Simulation summary

Cr1 Pt1 (P4/mmm, No. 123)
functional: PBEsol+SOC
net moment: 0.00 μB/atom

Ce1 Na3 S6 Sc2 (C2/m, No. 12)
functional: r2SCAN
volume: 21.7 Å³/atom